| Formula | Symmetry | Method | Remark | Total spin moment per formula unit [μB] |
|---|---|---|---|---|
| TiScCN | P4/mmm, #123 | r2SCAN | - | 0.00 |
| PdLaSi2 | Cmcm, #63 | PBE | - | 0.00 |
| ReWS3Te | P3m1, #156 | PBE+D3(BJ) | - | 0.42 |
| CsRbVSe3 | C2/m | r²SCAN+rVV10 | - | 0.00 |
| Sn2InPtAc | P4/nmm, #129 | r2SCAN | - | 0.00 |
| AgTe5 | Cmcm | r²SCAN+rVV10 | - | 0.00 |
| GaCo5C2 | Immm, #71 | optPBE-vdW | - | 0.00 |
| Pt2NbMn | P4/mmm, #123 | r²SCAN+rVV10 | - | 1.96 |
| InScSi | Cmcm, #63 | r2SCAN | - | 0.00 |
| NiCoLaP2 | I-4m2, #119 | r2SCAN | - | 1.72 |
| Al4CoFe | I41/amd, #141 | r2SCAN | the magnetic order is undecided | 1.01 |
| CaCl2-type PtO2 | - | r2SCAN | - | 0.00 |
| TiTaO4 | I-4m2 | revPBE | - | 0.80 |
| Li3Sc2Ni2Zn3Sb5 | Imm2 | r2SCAN | - | 0.00 |
| ZnNaSb | P4/nmm, #129 | HSEsol | - | 0.00 |
| Au2Bi | Fd-3m | r2SCAN | - | 0.00 |
| orthorhombic ZnSb | - | r²SCAN+rVV10 | - | 0.00 |
| Ba4NaSiS4 | I-4, #82 | r²SCANh | - | 0.00 |
| SnVGe | P3212, #153 | LDA | - | 0.00 |
| RhNi15Ge4 | P4/mmm, #123 | r2SCAN | the magnetic order is undecided | 5.23 |
| NbSnBaRbO6 | P63mc, #186 | r2SCAN | - | 0.00 |
| CuMnLiGe | F-43m, #216 | r2SCAN | - | 0.00 |
| InNi5 | Cmmm, #65 | r²SCAN+rVV10 | - | 2.42 |
| double perovskite TaInBa2O6 | - | r2SCAN | - | 0.00 |
| Fe2CsF7 | Cmcm, #63 | r²SCAN+U | - | 0.00 |
| VO2 | I4/mmm, #139 | revPBE | other calculations of this phase find no net moment | 1.01 |
| TiO2 | I4/mmm, #139 | HSE06 | - | 0.00 |
| Ti3CoPd2 | P4/mmm | PBEsol | - | 0.50 |
| Sillén-type BaBiO2Br | Cmcm | r²SCAN+rVV10 | - | 0.00 |
| K2AgNpCl8 | P2/m | r²SCAN+rVV10 | - | 2.00 |
| LuBiWO6 | P21 | HSE06 | - | 0.00 |
| RuSrO3 | Imma, #74 | PBEsol | - | 1.81 |